DFT results

Zr2CoRu (#123) / r²SCAN / maximum ρλ over the transport axes 12.5 ×10⁻¹⁶ Ω m² / spin polarization of the current 22 %